1. orthorhombic TlV2S4 in Imm2, No. 44: r2SCAN shifted to the HSE06 gap n (E ∥ a, λ = 589 nm) 3.61, refractive index along the b axis at 589 nm 3.41, real part of the refractive index for E ∥ c at 589 nm 2.93
2. triclinic C10H9BrO5 in P-1, No. 2: r2SCAN+rVV10 shifted to the HSE06 gap refractive index for 589 nm light polarised at an angle of 25° to the a-axis 1.56, real part of the refractive index at 589 nm with the electric field 11° off the b axis 1.91, n (λ = 589 nm, E at 16° to c) 2.02
3. triclinic C15H19NO5 in P-1, No. 2: r2SCAN+rVV10 shifted to the HSE06 gap refractive index n for 589 nm light polarised nearly normal to the b–c plane 1.55, n (λ = 589 nm, E at 44° to c) 1.79, real part of the refractive index at 589 nm with the electric field 44° off the b axis 1.85
4. C6H4BrClO in P21/c: r2SCAN+rVV10 shifted to the HSE06 gap refractive index along the b axis at 589 nm 1.67, refractive index for 589 nm light polarised at an angle of 41° to the a-axis 1.84, n (λ = 589 nm, E at 22° to c) 2.05